Simulation summary

1. WPtPd2Si4 (space group Pm): BLYP volume of the unit cell 130.3 Å³, number of atoms in the cell 8
2. Rb2As2Cl3F5 (space group P1): r2SCAN unit cell volume 306.7 Å³, number of formula units Z 1
3. GeSi2O6 (space group C222): LDA conventional cell volume (Z = 2) 261.5 Å³
4. B3 aluminum monophosphide: PBEsol+D3(BJ) unit cell volume 161.9 Å³, number of formula units Z 4
5. Li2HgSiS3Se (space group Cm): r2SCAN+D3(BJ)-ATM conventional cell volume (16 atoms) 336.5 Å³
6. Pb2SeTe (space group P4/nmm): r2SCAN+rVV10 conventional cell volume (8 atoms) 253.2 Å³
7. ZnGe2 (space group Fm-3m): mBEEF cell volume V (12 atoms) 228.0 Å³
8. Sc6Si2GeSe3 (space group C2/m): PET-OMat-S (machine-learned potential) conventional cell volume (24 atoms) 499.1 Å³
9. Co3Rh2Ga8 (space group Cmmm): r2SCAN unit cell volume (Z = 2) 376.7 Å³, volume per atom 14.49 Å³
10. FeSe (iron monoselenide) (space group Cmme): rev-vdW-DF2 conventional cell volume 146.7 Å³, number of atoms in the cell 8
11. Rb2HgPdCl6 (space group I4/mmm): HSEsol unit cell volume 570.2 Å³, number of formula units Z 2, volume per atom 28.51 Å³
12. GeSc2Se2Te2 (space group Imm2): r2SCAN unit-cell volume 370.4 Å³, number of formula units Z 2, volume per atom 26.46 Å³
13. MgIn2O4 (magnesium indate) (space group Cmce): r2SCAN unit cell volume (28 atoms) 342.5 Å³
14. RbGaGe (space group P63/mmc): r2SCAN unit-cell volume 180.1 Å³, number of atoms in the cell 6, volume per atom 30.01 Å³
15. MgSbO3 (space group R3): r2SCAN volume of the conventional unit cell (hexagonal axes, 30 atoms) 352.2 Å³
16. Ru2RhNi2Co5 (space group R-3m): r2SCAN unit-cell volume (hexagonal axes) 367.1 Å³, number of formula units Z 3